First-principles data

formula & symmetry & system & functional & result \\
\hline
La21Mn8C12Bi7 & Fm-3m & (110) slab, top layer 2 Bi, then 2 La and 4 La & r²SCAN & Mn magnetic moment (topmost sites, within atomic spheres) 3.05 μ_B \\
Eu2SiN3 & Cmce & (001) slab, top layer N, then Eu & r²SCAN & Eu magnetic moment (topmost sites, within atomic spheres) 6.39 μ_B \\
AmSb & Fm-3m & (110) surface, ending in AmSb over AmSb & r²SCAN+rVV10 & Am magnetic moment (topmost sites, within atomic spheres) 6.50 μ_B \\
La2NiO4 & I4/mmm & (001) surface, ending in O over La & r²SCAN+U & Ni magnetic moment (topmost sites, within atomic spheres) 1.59 μ_B \\
Ti2OF5 & I4/mmm & (112) slab, top layer a half layer of Ti2F2, then OF3 & r²SCAN & Ti magnetic moment (topmost sites, within atomic spheres) 0.07 μ_B \\
Y3Co2 & Pnnm & (100) surface, ending in Y over Co & r²SCAN & Co magnetic moment (topmost sites, within atomic spheres) 1.26 μ_B \\
IrSrO4 & C2/c & (010) slab, top layer SrO2, then Ir & r²SCAN & O magnetic moment (topmost sites, within atomic spheres) 0.42 μ_B; Ir magnetic moment (topmost sites, within atomic spheres) 0.91 μ_B \\